formula & space group & case & theory & result \\
\hline
CoLaAs$_2$ & P4/nmm & point defect V$_{La}$ (q = 0), 32 atoms/cell & PBEsol+DMFT & largest screened d-shell local moment in the paramagnetic phase 0.456 μ_B; max. d-shell μ$_{inst}$ 1.463 μ_B \\
C$_8$H$_{14}$INO$_2$Si & P2$_1$ & - & HSE06 hybrid DFT & computed electronic band gap 3.37 eV \\
YK$_3$Si$_2$O$_7$ & P6$_3$/mmc & - & r2SCAN shifted to the HSE06 gap & refractive index at 589 nm (E ⊥ c) 1.61; n$_c$(589 nm) 1.62 \\
C$_{13}$H$_{12}$O$_5$ & P2$_1$ & - & r2SCAN+rVV10 & NN C–H separation 1.08 Å; NN C–O separation 1.21 Å; nearest-neighbour C–C distance 1.36 Å \\
C$_{10}$H$_8$Cl$_2$HgN$_2$S$_2$ & C2/c & - & r2SCAN+rVV10 & electron effective mass for density of states calculations 9.6 m0; N$_C$ (300 K) 7.5e+20 cm⁻³; energy separation between the two lowest conduction bands 0.00 eV; effective mass of holes 7.4 m0; hole density-of-states effective mass 9.7 m0; effective valence band density of states (300 K) 7.6e+20 cm⁻³ \\
CrCu$_2$BaS$_4$ & I222 & - & r2SCAN meta-GGA & magnetic moment per atom 0.00 μB/atom \\
SnHfNa$_2$Se$_4$ & P2/m & - & r2SCAN+rVV10 & reflectance dip wavelength 450 nm; R$_{min}$ at the reflectivity dip 24 % \\
CuAu6 & P4/mmm & - & r2SCAN meta-GGA & Cu 3d partial density of states at the Fermi level per eV per Cu atom 0.079; Au 5d partial density of states at the Fermi level per eV per Au atom 0.061 \\
Al$_7$BN$_8$ & Cm & point defect Ta$_{Al}$, Wyckoff position 4b at (0.34, 0.24, 0.17), most favourable chemical potential limit for the defect & r2SCAN with HSE06 band edges & energy of formation for net charge +2 with the electron chemical potential at the VBM -3.65 eV; energy of formation for net charge +1 with the electron chemical potential at the VBM -0.42 eV; energy of formation for net charge 0 with the electron chemical potential at the VBM 3.22 eV; energy of formation for net charge -1 with the electron chemical potential at the VBM 7.50 eV; energy of formation for net charge -2 with the electron chemical potential at the VBM 12.60 eV; energy of formation for net charge -3 with the electron chemical potential at the VBM 17.89 eV \\
InAl3Sb2As2 & P1 & - & r2SCAN meta-GGA & formation energy -0.37 eV atom⁻¹ \\
Ta$_3$CrSe$_8$ & P$\bar{6}$m2 & - & r2SCAN+rVV10 & d(log moment)/d(log volume) 0.64; bulk modulus (K) 34.5 GPa \\
Sc$_2$BC$_2$ & I4/mmm & - & r2SCAN meta-GGA & R at λ = 450 nm 31 %; R at λ = 550 nm 40 %; R at λ = 633 nm 37 %; R at λ = 650 nm 37 % \\
LiScGaZr2N5 & P3m1 & - & r2SCAN meta-GGA & bulk elastic modulus 154 GPa \\
LaRbO$_2$ & R$\bar{3}$m & - & r2SCAN meta-GGA & electron eff. mass (ab plane) 0.74 m0; c-axis electron effective mass 0.64 m0 \\
TiHf$_2$SiO$_8$ & I$\bar{4}$m2 & - & HSE06 hybrid DFT & computed electronic band gap 5.53 eV \\
ordered W$_{0.6}$Mo$_{0.4}$O$_3$(010) surface & Cc & - & HSE06, as a correction to r2SCAN+rVV10 & surface HSE06 ionisation potential (IP) 9.67 eV; HSE06 electron affinity of the most stable surface 6.10 eV \\
Y(HSeO$_3$)(SeO$_3$)·2H$_2$O & P2$_1$2$_1$2$_1$ & - & r2SCAN+rVV10 & shear modulus μ 19.9 GPa; elastic modulus 51.1 GPa; Poisson's ratio 0.28; crystallographic density D$_x$ 3.52 g/cm^3; bulk modulus (K) 37.1 GPa; universal anisotropic index 1.1 \\
LaIn3 & Pm-3m & (100) surface & r2SCAN meta-GGA & surface formation energy 0.81 J m⁻² \\
GaCd$_2$AgSe$_4$ & I$\bar{4}$2m & at T = 300 K & r2SCAN+rVV10 & 3rd-order/2nd-order force ratio in percent for thermal displacements with classical statistics 23; % of heat-carrying phonon scattering from 4ph processes 32; wave-like tunneling share of κ$_L$ in percent 7 \\
LuYSrF$_8$ & C2/c & - & HSE06 hybrid DFT & total-energy difference E − E(ordered C2) -0.211 meV atom⁻¹ \\
SnTi$_2$Mg & P4/mmm & point defect In$_{Mg}$, 1 of 8 replaced & DFT (PBEsol) & electronic DOS in a window of about ±0.4 eV centered on the Fermi energy 0.992 states/eV per atom \\
TlLiCs$_2$Cl$_6$ & Fm$\bar{3}$m & ε$_{biax}$ = +1.5% in the (001) plane & r2SCAN meta-GGA & lowest zone-center optical phonon frequency (negative if imaginary) 42.31 cm⁻¹; mean electronic dielectric constant ε$_∞$ 3.157; directionally averaged long-wavelength refractive index 1.777 \\
Sc$_4$Se$_2$S & Cmmm & - & r2SCAN meta-GGA & average volume of scandium atoms by Bader partitioning 15.5 Å³; average volume of selenium atoms by Bader partitioning 30.2 Å³; average volume of sulfur atoms by Bader partitioning 25.8 Å³ \\
Ti$_4$N & Pm$\bar{3}$m & - & r2SCAN meta-GGA & ratio of absorption cross-section to particle volume for a small sphere suspended in water at wavelengths of 400 to 700 nm 13 μm²/μm³; ratio of absorption cross-section to particle volume for a small sphere suspended in water at wavelengths of 700 to 1350 nm 5.5 μm²/μm³ \\